r2SCAN + spin-orbit coupling run on monoclinic MnFe2SnC (C2/m) finished: Fe orbital moment for magnetization along the b axis = 0.063 Bohr magnetons
r2SCAN + spin-orbit coupling run on monoclinic RbMgVCl6 (C2) finished: V orbital moment for magnetization along the b axis = -0.035 Bohr magnetons
r2SCAN + spin-orbit coupling run on orthorhombic NiPd3 (Pnnm) finished: Ni orbital moment for magnetization along the b axis = 0.068 Bohr magnetons, nickel orbital moment m_orb for S ∥ a = 0.066 Bohr magnetons
r2SCAN + spin-orbit coupling run on orthorhombic Y2Co2Al (Immm) finished: m_orb(Y) for M ∥ c = -0.001 Bohr magnetons, m_orb(Co) for M ∥ c = 0.070 Bohr magnetons
r2SCAN + spin-orbit coupling run on TiV2Ga2 (P4/mbm) finished: m_orb(Ti) for M ∥ c = -0.006 Bohr magnetons, m_orb(V) for M ∥ c = -0.021 Bohr magnetons, titanium orbital moment m_orb for S ∥ a = -0.005 Bohr magnetons, vanadium orbital moment m_orb for S ∥ a = -0.022 Bohr magnetons
r2SCAN + spin-orbit coupling run on rhombohedral ScCoNi2Ga4 (R-3m) finished: m_orb(Co) for M ∥ c = 0.045 Bohr magnetons, m_orb(Ni) for M ∥ c = 0.006 Bohr magnetons, cobalt orbital moment m_orb for S ∥ a = 0.050 Bohr magnetons, nickel orbital moment m_orb for S ∥ a = 0.009 Bohr magnetons
r2SCAN + spin-orbit coupling run on tetragonal MnPtAu2 (I4/mmm) finished: manganese orbital moment m_orb for S ∥ a = 0.010 Bohr magnetons
r2SCAN + spin-orbit coupling run on Co2Ni3Pd (R-3m) finished: m_orb(Ni) for M ∥ c = 0.052 Bohr magnetons, nickel orbital moment m_orb for S ∥ a = 0.048 Bohr magnetons
r2SCAN + spin-orbit coupling run on CrFePt2 (I-4m2) finished: m_orb(Cr) for M ∥ c = 0.068 Bohr magnetons, chromium orbital moment m_orb for S ∥ a = 0.049 Bohr magnetons, iron orbital moment m_orb for S ∥ a = 0.060 Bohr magnetons
r2SCAN + spin-orbit coupling run on hexagonal Co3N finished: m_orb(Co) for M ∥ c = 0.040 Bohr magnetons, m_orb(N) for M ∥ c = 0.003 Bohr magnetons, orbital magnetic moment of cobalt with spins along [1 −1 0] = 0.047 Bohr magnetons, orbital magnetic moment of nitrogen with spins along [1 −1 0] = 0.003 Bohr magnetons
r2SCAN + spin-orbit coupling run on tetragonal Pt2MnIn (I4/mmm) finished: platinum orbital moment m_orb for S ∥ a = 0.022 Bohr magnetons
r2SCAN + spin-orbit coupling run on monoclinic Fe2Pd7Cu2 (C2/m) finished: Cu orbital moment for magnetization along the b axis = 0.004 Bohr magnetons
r2SCAN + spin-orbit coupling run on monoclinic Ti6VNi5 (P2/m) finished: vanadium orbital moment m_orb for S ∥ a = -0.015 Bohr magnetons, V orbital moment for magnetization along the b axis = -0.016 Bohr magnetons
r2SCAN + spin-orbit coupling run on rhombohedral Ca4MnNb3N8 (R-3m) finished: Mn orbital moment for magnetization along the b axis = -0.010 Bohr magnetons, Nb orbital moment for magnetization along the b axis = -0.003 Bohr magnetons, orbital magnetic moment of manganese with spins along [1 0.50 0.06] = -0.009 Bohr magnetons, orbital magnetic moment of niobium with spins along [1 0.50 0.06] = -0.003 Bohr magnetons
r2SCAN + spin-orbit coupling run on orthorhombic Ti2Mn2Sn (Cmmm) finished: Ti orbital moment for magnetization along the b axis = -0.015 Bohr magnetons, tin orbital moment m_orb for S ∥ a = 0.000 Bohr magnetons
r2SCAN + spin-orbit coupling run on trigonal Ti3VS6 (P-31c) finished: m_orb(V) for M ∥ c = -0.028 Bohr magnetons, orbital magnetic moment of vanadium with spins along [1 −1 0] = -0.022 Bohr magnetons